intermetallic Ba$_{5}$Sr$_{4}$ (space group I4/mmm) by DFT (r2SCAN) => ρλ along the worst axis 77.8 ×10⁻¹⁶ Ω m², current spin polarization 30 %
intermetallic Fr$_{3}$Au$_{4}$ (space group Cmcm) by DFT (r2SCAN) => ρλ along the worst axis 148 ×10⁻¹⁶ Ω m²
La4GeCBi (space group Cmcm) by DFT (r2SCAN) => ρλ along the worst axis 79.9 ×10⁻¹⁶ Ω m², current spin polarization 9 %
intermetallic Fe$_{2}$RuGa (space group P4/mmm) by DFT (r2SCAN) => ρλ along the worst axis 15.1 ×10⁻¹⁶ Ω m², current spin polarization 34 %
Rh4Pt4Sb (space group I4/mmm) by DFT (r2SCAN) => ρλ along the worst axis 7.28 ×10⁻¹⁶ Ω m²
intermetallic La$_{3}$Mg$_{3}$IrIn$_{2}$ (space group P$\bar{6}$2m) by DFT (r2SCAN) => ρλ along the worst axis 30.4 ×10⁻¹⁶ Ω m², current spin polarization 8 %
cobalt platinum sulfide CoPtS$_{4}$ (space group P2/m) by r2SCAN+rVV10 => ρλ along the worst axis 41.0 ×10⁻¹⁶ Ω m²
intermetallic ZrPd$_{4}$Zn$_{5}$ (space group P4/mmm) by DFT (r2SCAN) => ρλ along the worst axis 28.5 ×10⁻¹⁶ Ω m²
lanthanum palladium antimonide La$_{2}$Pd$_{12}$Sb$_{7}$ (space group P$\bar{3}$) by DFT (r2SCAN) => ρλ along the worst axis 46.9 ×10⁻¹⁶ Ω m²
VRuRh4 (space group Cmmm) by DFT (r2SCAN) => ρλ along the worst axis 8.76 ×10⁻¹⁶ Ω m²
SrLa4Au5 (space group P4/mmm) by DFT (r2SCAN) => ρλ along the worst axis 19.3 ×10⁻¹⁶ Ω m²
Sc$_{6}$AsP$_{3}$S$_{2}$ (space group C2/m) by DFT (r2SCAN) => ρλ along the worst axis 20.7 ×10⁻¹⁶ Ω m²
Al2Co2IrMn2Ni (space group P-4m2) by DFT (r2SCAN) => ρλ along the worst axis 23.3 ×10⁻¹⁶ Ω m², current spin polarization 89 %
MoPt2Ag (space group P4/mmm) by DFT (r2SCAN) => ρλ along the worst axis 10.5 ×10⁻¹⁶ Ω m²
intermetallic Sc$_{4}$CoNi$_{2}$Cu (space group R$\bar{3}$m) by DFT (r2SCAN) => ρλ along the worst axis 47.3 ×10⁻¹⁶ Ω m²
scandium nickel boride Sc$_{2}$Ni$_{5}$B$_{4}$ (space group C2) by DFT (r2SCAN) => ρλ along the worst axis 29.6 ×10⁻¹⁶ Ω m²
palladium selenide Pd$_{8}$Se (space group I4/mmm) by DFT (r2SCAN) => ρλ along the worst axis 10.6 ×10⁻¹⁶ Ω m²
terbium manganese copper phosphide Tb$_{2}$Mn$_{3}$Cu$_{9}$P$_{7}$ (space group P$\bar{6}$) by DFT (r2SCAN) => ρλ along the worst axis 217 ×10⁻¹⁶ Ω m², current spin polarization -7 %
rubidium bismuth arsenide Rb$_{3}$Bi$_{2}$As (space group C2/c) by r2SCAN+rVV10 => ρλ along the worst axis 381 ×10⁻¹⁶ Ω m²
yttrium palladium germanide Y$_{2}$Pd$_{5}$Ge$_{2}$ (space group P4/mmm) by DFT (r2SCAN) => ρλ along the worst axis 29.0 ×10⁻¹⁶ Ω m²
strontium platinum bismuth nitride Sr$_{2}$PtBiN (space group P4/mmm) by r2SCAN+rVV10 => ρλ along the worst axis 187 ×10⁻¹⁶ Ω m²
intermetallic Ca$_{2}$Mn$_{2}$Ni$_{15}$ (space group R$\bar{3}$m) by DFT (r2SCAN) => ρλ along the worst axis 15.6 ×10⁻¹⁶ Ω m², current spin polarization 62 %
Hf5Sb (space group C2/m) by DFT (r2SCAN) => ρλ along the worst axis 25.2 ×10⁻¹⁶ Ω m²
intermetallic Rh$_{2}$ZrAl (space group P4/mmm) by DFT (r2SCAN) => ρλ along the worst axis 12.4 ×10⁻¹⁶ Ω m²